Calculated properties

r2SCAN+rVV10 gives AuCs6H4 (space group Cmcm, #63) an E_hull of 44 meV per atom, an E_coh per atom of 1.86 eV/atom, a D(EF) of 0.39 per eV per atom, a bare electronic specific heat coefficient γ of 10.1 mJ/(mol K²), a mass density of 4.29 g/cm³ and a formation energy with SOC of -0.230 eV/atom. DFT (r2SCAN) predicts that CuLaMnSi2 (space group I-4m2, #119) has an E_hull of 22 meV per atom, an E_coh per atom of 4.68 eV/atom, a D(EF) of 0.42 per eV per atom, a bare electronic specific heat coefficient γ of 4.90 mJ/(mol K²) and a mass density of 5.83 g/cm³. DFT (r2SCAN) gives Ba2GaIn4Zn3 (space group P-4m2, #115) an E_hull of 38 meV per atom, an E_coh per atom of 2.52 eV/atom, a D(EF) of 0.34 per eV per atom, a bare electronic specific heat coefficient γ of 8.1 mJ/(mol K²) and a mass density of 6.48 g/cm³. DFT (r2SCAN) gives Ga3MnNi4 (space group R-3m, #166) an E_hull of 26 meV per atom, an E_coh per atom of 4.17 eV/atom, a D(EF) of 0.44 per eV per atom, a bare electronic specific heat coefficient γ of 8.32 mJ/(mol K²) and a mass density of 8.64 g/cm³. r2SCAN+rVV10 gives NaMn2Te4 (space group R-3m) an E_hull of 21 meV per atom, an E_coh per atom of 3.16 eV/atom, a D(EF) of 0.22 per eV per atom, a bare electronic specific heat coefficient γ of 3.64 mJ/(mol K²), a mass density of 5.83 g/cm³ and a formation energy with SOC of -0.574 eV/atom. r2SCAN+U predicts that Cr3Li4O16Sn5 (space group Cm, #8) has an E_hull of 63 meV per atom, a D(EF) of 0.02 per eV per atom, a bare electronic specific heat coefficient γ of 1.4 mJ/(mol K²), a mass density of 5.46 g/cm³ and a formation energy with SOC of -2.090 eV/atom. DFT (r2SCAN) predicts that Al2CrIr2MgTi2 (space group P-4m2, #115) has an E_hull of 33 meV per atom, an E_coh per atom of 5.20 eV/atom, a D(EF) of 0.19 per eV per atom, a bare electronic specific heat coefficient γ of 3.52 mJ/(mol K²), a mass density of 8.72 g/cm³ and a formation energy with SOC of -0.692 eV/atom. DFT (r2SCAN) gives Al2La3Pd6 (space group Im-3m, #229) an E_hull of 35 meV per atom, an E_coh per atom of 4.83 eV/atom, a D(EF) of 0.38 per eV per atom, a bare electronic specific heat coefficient γ of 9.8 mJ/(mol K²) and a mass density of 8.13 g/cm³. DFT (r2SCAN) predicts that Na3Np2Se6V (space group C2/m, #12) has an E_hull of 15 meV per atom, an E_coh per atom of 4.22 eV/atom, a D(EF) of 0.18 per eV per atom, a bare electronic specific heat coefficient γ of 5.0 mJ/(mol K²), a mass density of 5.91 g/cm³ and a formation energy with SOC of -1.546 eV/atom. DFT (r2SCAN) predicts that N3Ta4Y2Zn3 (space group C2/c, #15) has an E_hull of 148 meV per atom, an E_coh per atom of 5.77 eV/atom, a D(EF) of 0.45 per eV per atom, a bare electronic specific heat coefficient γ of 12.7 mJ/(mol K²), a mass density of 10.5 g/cm³ and a formation energy with SOC of -0.864 eV/atom. r2SCAN+rVV10 gives KNpPdSe3 (space group Cmcm, #63) an E_hull of 57 meV per atom, an E_coh per atom of 4.34 eV/atom, a D(EF) of 0.42 per eV per atom, a bare electronic specific heat coefficient γ of 5.94 mJ/(mol K²), a mass density of 6.64 g/cm³ and a formation energy with SOC of -1.261 eV/atom. DFT (r2SCAN) gives Cu2MgSnSe4 (space group P-42m) an E_hull of 25 meV per atom, an E_coh per atom of 3.47 eV/atom, a D(EF) of 0.04 per eV per atom, a bare electronic specific heat coefficient γ of 0.72 mJ/(mol K²), a mass density of 5.07 g/cm³ and a formation energy with SOC of -0.608 eV/atom. In experiments on Cu2MgSnSe4 (tetragonal, I-42m), the density is 5.197 g/cm³ (polycrystal, calculated from X-ray cell). DFT (r2SCAN) predicts that Ag2Cu3 (space group P4/nmm, #129) has an E_hull of 47 meV per atom, an E_coh per atom of 3.44 eV/atom, a D(EF) of 0.29 per eV per atom, a bare electronic specific heat coefficient γ of 3.45 mJ/(mol K²) and a mass density of 9.78 g/cm³. DFT (r2SCAN) predicts that Ce2H2Sn (space group I4/mmm, #139) has an E_hull of 0.0 meV per atom, an E_coh per atom of 3.95 eV/atom, a D(EF) of 0.23 per eV per atom, a bare electronic specific heat coefficient γ of 2.65 mJ/(mol K²), a mass density of 6.82 g/cm³ and a formation energy with SOC of -0.778 eV/atom. DFT (r2SCAN) gives GaPd6Pt3 (space group P2_1/m, #11) an E_hull of 14 meV per atom, an E_coh per atom of 4.66 eV/atom, a D(EF) of 1.10 per eV per atom, a bare electronic specific heat coefficient γ of 26.0 mJ/(mol K²), a mass density of 14.43 g/cm³ and a formation energy with SOC of -0.213 eV/atom. DFT (r2SCAN) predicts that Nb2Mn12P7 (space group P-6) has an E_hull of 40 meV per atom, an E_coh per atom of 4.19 eV/atom, a D(EF) of 0.45 per eV per atom, a bare electronic specific heat coefficient γ of 22.3 mJ/(mol K²) and a mass density of 6.68 g/cm³. DFT (r2SCAN) predicts that SrZn2 (space group I4_1/amd, #141) has an E_hull of 0.0 meV per atom, an E_coh per atom of 1.82 eV/atom, a D(EF) of 0.75 per eV per atom, a bare electronic specific heat coefficient γ of 5.28 mJ/(mol K²) and a mass density of 4.77 g/cm³. r2SCAN+U+rVV10 predicts that Cl12FeRb4Te (space group P4/mmm, #123) has an E_hull of 11 meV per atom, a D(EF) of 0.32 per eV per atom, a bare electronic specific heat coefficient γ of 13.5 mJ/(mol K²), a mass density of 3.21 g/cm³ and a formation energy with SOC of -1.498 eV/atom. DFT (r2SCAN) predicts that Nb4Cr2Ge3C3 (space group C2/c) has an E_hull of 38 meV per atom, an E_coh per atom of 5.99 eV/atom, a D(EF) of 0.44 per eV per atom, a bare electronic specific heat coefficient γ of 12.5 mJ/(mol K²) and a mass density of 7.50 g/cm³. DFT (r2SCAN) gives Hf2Ta4C3P3 (space group C2/c) an E_hull of 14 meV per atom, an E_coh per atom of 7.46 eV/atom, a D(EF) of 0.23 per eV per atom, a bare electronic specific heat coefficient γ of 6.5 mJ/(mol K²), a mass density of 12.02 g/cm³ and a formation energy with SOC of -0.996 eV/atom. DFT (r2SCAN) predicts that Cu2Ga2LaY2 (space group R-3m, #166) has an E_hull of 72 meV per atom, an E_coh per atom of 4.11 eV/atom, a D(EF) of 0.39 per eV per atom, a bare electronic specific heat coefficient γ of 6.37 mJ/(mol K²) and a mass density of 6.09 g/cm³. DFT (r2SCAN) gives IrTa8Ti2 (space group C2/m, #12) an E_hull of 80 meV per atom, an E_coh per atom of 7.43 eV/atom, a D(EF) of 1.10 per eV per atom, a bare electronic specific heat coefficient γ of 28.5 mJ/(mol K²), a mass density of 15.12 g/cm³ and a formation energy with SOC of -0.154 eV/atom. DFT (r2SCAN) gives IrRh4Ti (space group Cmmm, #65) an E_hull of 19 meV per atom, an E_coh per atom of 6.06 eV/atom, a D(EF) of 0.93 per eV per atom, a bare electronic specific heat coefficient γ of 13.20 mJ/(mol K²), a mass density of 12.91 g/cm³ and a formation energy with SOC of -0.467 eV/atom. DFT (r2SCAN) predicts that PdPt2Si2Sr (space group P-3m1, #164) has an E_hull of 33 meV per atom, an E_coh per atom of 5.34 eV/atom, a D(EF) of 0.39 per eV per atom, a bare electronic specific heat coefficient γ of 5.52 mJ/(mol K²), a mass density of 9.56 g/cm³ and a formation energy with SOC of -0.887 eV/atom. DFT (r2SCAN) predicts that Cr3Pd12Zn (space group P4/mmm) has an E_hull of 7 meV per atom, an E_coh per atom of 4.02 eV/atom, a D(EF) of 1.22 per eV per atom, a bare electronic specific heat coefficient γ of 45.9 mJ/(mol K²) and a mass density of 10.6 g/cm³. DFT (r2SCAN) gives IrMgSi2 (space group Cmcm, #63) an E_hull of 11 meV per atom, an E_coh per atom of 5.10 eV/atom, a D(EF) of 0.26 per eV per atom, a bare electronic specific heat coefficient γ of 2.44 mJ/(mol K²), a mass density of 7.42 g/cm³ and a formation energy with SOC of -0.551 eV/atom. DFT (r2SCAN) predicts that Ce7Pt3 (space group P6_3mc, #186) has an E_hull of 0.0 meV per atom, an E_coh per atom of 5.23 eV/atom, a D(EF) of 1.58 per eV per atom, a bare electronic specific heat coefficient γ of 37.3 mJ/(mol K²), a mass density of 9.13 g/cm³ and a formation energy with SOC of -0.727 eV/atom. DFT (r2SCAN) predicts that CdN2OTi4 (space group P-6m2, #187) has an E_hull of 32 meV per atom, an E_coh per atom of 5.75 eV/atom, a D(EF) of 0.47 per eV per atom, a bare electronic specific heat coefficient γ of 8.96 mJ/(mol K²) and a mass density of 6.06 g/cm³. DFT (r2SCAN) gives Hf3Rh4Al8 (space group Fm-3m) an E_hull of 15 meV per atom, an E_coh per atom of 5.51 eV/atom, a D(EF) of 0.27 per eV per atom, a bare electronic specific heat coefficient γ of 9.6 mJ/(mol K²), a mass density of 8.28 g/cm³ and a formation energy with SOC of -0.873 eV/atom. DFT (r2SCAN) predicts that Ba3Ag2In3 (space group Cmcm) has an E_hull of 72 meV per atom, an E_coh per atom of 2.81 eV/atom, a D(EF) of 0.83 per eV per atom, a bare electronic specific heat coefficient γ of 15.68 mJ/(mol K²) and a mass density of 6.17 g/cm³. DFT (r2SCAN) gives Fe2IrNb (space group P4/mmm, #123) an E_hull of 121 meV per atom, an E_coh per atom of 5.90 eV/atom, a D(EF) of 0.64 per eV per atom, a bare electronic specific heat coefficient γ of 6.08 mJ/(mol K²), a mass density of 12 g/cm³ and a formation energy with SOC of -0.177 eV/atom. DFT (r2SCAN) gives B2NiPt3 (space group Pm, #6) an E_hull of 46 meV per atom, an E_coh per atom of 5.93 eV/atom, a D(EF) of 0.26 per eV per atom, a bare electronic specific heat coefficient γ of 3.66 mJ/(mol K²), a mass density of 15.08 g/cm³ and a formation energy with SOC of -0.219 eV/atom.